Computed values

We ran r²SCAN+rVV10 on Cu₂GaSe₃ (space group Cc) and found that its volume of the unit cell is 503.5 Å³ and its number of atoms in the cell is 24. We ran SevenNet-l3i5 (machine-learned potential) on Mg2LaZn2 (space group I4/mmm) and found that its volume of the unit cell is 229.5 Å³, its number of atoms in the cell is 10 and its volume per atom is 22.95 Å³. We ran r²SCAN on Sr₃P₂S₈ (space group P-3) and found that its volume of the unit cell (Z = 1) is 312.0 Å³. When Ga₂Al₃Sb₅ (space group R3m) is calculated with LDA, the volume of the unit cell (hexagonal axes) is 852.0 Å³ and the number of formula units Z is 3. We ran r²SCAN on HoNi₂Si₃ (space group I4/mmm) and found that its volume of the unit cell (Z = 4) is 355.9 Å³. When Gd₂Au₆Tl₃ (space group R-3c) is calculated with PBE+U, the volume of the unit cell (hexagonal axes, 66 atoms) is 1573 Å³. We ran r²SCAN+U on NiMn₂SnO₆ (space group P1) and found that its volume of the unit cell (Z = 1) is 107.4 Å³. We ran r²SCAN+SOC on SrMgTaPt₂ (space group I-4m2) and found that its volume of the unit cell is 214.5 Å³, its number of atoms in the cell is 10 and its volume per atom is 21.45 Å³. We ran r²SCAN on Pt₇Cu (space group Fm-3m) and found that its volume of the unit cell (Z = 4) is 475.5 Å³. When CaCo3O4 (space group Pnma) is calculated with r²SCAN+U, the volume of the unit cell (32 atoms) is 416.3 Å³. When Ca2ZrI6 (space group P2/m) is calculated with r²SCAN+rVV10, the volume of the unit cell is 680.6 Å³ and the number of atoms in the cell is 18. When NiSi₂ (space group P4/mmm) is calculated with OFR2, the volume of the unit cell is 38.92 Å³, the number of atoms in the cell is 3 and the volume per atom is 12.97 Å³.